Calculated properties

- LiNbTe2 in P-3m1: DFT-r2SCAN unit cell volume (4 atoms) 96.48 Å³
- potassium hydride (KH) in Fm-3m, cubic: DFT-PBE unit cell volume 185.1 Å³, number of formula units Z 4
- In5AlAs6 in P3m1, trigonal: PET-OMAD-S (machine-learned potential) unit cell volume 328.1 Å³, number of atoms in the cell 12
- gallium(III) antimonide (GaSb): DFT-r2SCAN unit cell volume (Z = 4) 230.9 Å³
- CsH in Pm-3m: r²SCAN+rVV10 unit cell volume 226.2 Å³, number of atoms in the cell 6
- Sr2Pt6SiP in R-3m, rhombohedral: DFT-r2SCAN unit cell volume (hexagonal axes, 30 atoms) 592.8 Å³
- scandium orthoarsenate (ScAsO4) in Cmcm, orthorhombic: DFT-r2SCAN unit cell volume (24 atoms) 306.0 Å³
- AlInN2 in Pmn2_1, orthorhombic: DFT-PBEsol unit cell volume 101.9 Å³, number of formula units Z 2, volume per atom 12.74 Å³
- zinc monoxide (ZnO): MACE-MPA-0 (machine-learned potential) unit cell volume 49.66 Å³, number of formula units Z 2
- GaAl2BN4 in Pmm2: DFT-r2SCAN unit cell volume 76.27 Å³, number of formula units Z 1
- La5In2Ge in Pbam: DFT-r2SCAN unit cell volume (Z = 2) 509.1 Å³, volume per atom 31.82 Å³
- Lu2H2TeSe in Pmc21: rev-vdW-DF2 unit cell volume (12 atoms) 201.1 Å³
- NaMg5CdInO8 in Immm, orthorhombic: r²SCANh unit cell volume (Z = 2) 335.4 Å³, volume per atom 10.48 Å³
- Pb2Zn2SSe3 in R3m, rhombohedral: DFT-HSE06 unit cell volume (hexagonal axes) 695.8 Å³, number of atoms in the cell 24
- SnGe4Si in P3m1, trigonal: DFT-PBEsol unit cell volume 145.4 Å³, number of formula units Z 1
- Ba2InO3Cl in P4/nmm, tetragonal: MACE-MPA-0+D3(BJ) (machine-learned potential) unit cell volume (Z = 2) 276.2 Å³